First-principles data

- CsUOsO6 in Imma: r2SCAN largest spin magnetic moment in an atom-centered sphere 0.99 Bohr magnetons, splitting between spin-up and spin-down bands averaged over the top 1 eV of filled states 0.036 eV, average spin splitting in the lowest 1 eV of unoccupied states 0.045 eV, stabilization energy of the best altermagnetic state over the best competing magnetic state 0.4 meV per magnetic atom
- Ce4Fe3B6 in R-3m: r2SCAN largest spin magnetic moment in an atom-centered sphere 3.13 Bohr magnetons